- Al2BF3O3 in R32: DFT-r2SCAN mass density 3.31 g/cm³, ΔE vs. competing phases 312 meV atom⁻¹, cohesive energy per atom 5.80 eV per atom
- AlCoLa2O6 in I4/m, spin-restricted: r²SCAN+U mass density 6.99 g/cm³
- HgSnMo2S4 in R-3m: r²SCAN+rVV10 mass density 6.58 g/cm³, ΔE vs. competing phases 89 meV atom⁻¹, cohesive energy per atom 4.22 eV per atom, DOS at E_F 0.21 per eV per atom
- TlTi5Te3 in Cm: DFT-PBEsol mass density 7.32 g/cm³, DOS at E_F 0.87 per eV per atom
- CuSnU in P63mc: DFT-r2SCAN mass density 10.28 g/cm³, ΔE vs. competing phases -16 meV atom⁻¹, cohesive energy per atom 4.43 eV per atom, DOS at E_F 0.25 per eV per atom
- Ag2F9 in P2/m: DFT-PBE mass density 3.34 g/cm³, ΔE vs. competing phases 57 meV atom⁻¹, cohesive energy per atom 2.10 eV per atom, DOS at E_F 0.88 per eV per atom
- Ag2P2Th in P-3m1: DFT-r2SCAN mass density 8.03 g/cm³, ΔE vs. competing phases 2 meV atom⁻¹, cohesive energy per atom 4.46 eV per atom
- BiCa2O6V in Cmc21: DFT-r2SCAN mass density 4.93 g/cm³, ΔE vs. competing phases -40 meV atom⁻¹, cohesive energy per atom 5.52 eV per atom